First-principles data

Q: What does r2SCAN give for tetragonal RbNa2VO4 (#121)?
A: The energy above hull is 8 meV/atom, the cohesive energy is 4.72 eV/atom and the density is 3.27 g/cm³.

Q: What does HSE06+BSE give for AlAsO4 (I-4)?
A: The binding energy of the lowest direct exciton is 1.907 eV, the energy of the lowest bright exciton is 5.496 eV and the refractive index at 589 nm with excitons is 1.593.
Experiment gives AlAsO4 (trigonal, P3121) a refractive index of 1.596 (at 589.6 nm).